Compound  Symmetry  Case  Functional  Isotropic surface stress f (tensile positive) [N/m]
(110) TaSe4 surface  P4/mcc  top layer Se, then Se and Ta  r2SCAN  -0.2
K3Ho(PO4)2  P21/m  (001) surface, ending in O over K  r2SCAN  1.5
BaNi2Ge2  I4/mmm  (001) surface, ending in half a plane of Ba over Ge  r2SCAN  1.1
(100) rutile cobalt difluoride surface  -  top layer F, then Co  r2SCAN+U  1.2
(100) L10 CuAu surface  P4/mmm  top layer half a plane of Cu, then Au  r2SCAN  3.0
(0001) NiTa3S6 surface  P6322  top layer half a plane of Ni, then 3 S  r2SCAN  -0.3
(10-1) monoclinic manganese(II) metavanadate surface  -  top layer O, then O and VO  r2SCAN+U  2.5
TbAu2Si2  I4/mmm  (103) surface, ending in Au over Si  r2SCAN  1.9
silver indium diselenide (AgInSe2)  R-3m  (0001) surface plane, top layer half a plane of Ag, then Se  r2SCAN  -0.5
(10-11) hexagonal Mn3Ga surface  -  top layer 2 Mn, then MnGa  r2SCAN  0.7
LaTaON2  Fmmm  (110) surface, ending in ON over La2Ta2N2  r2SCAN  0.8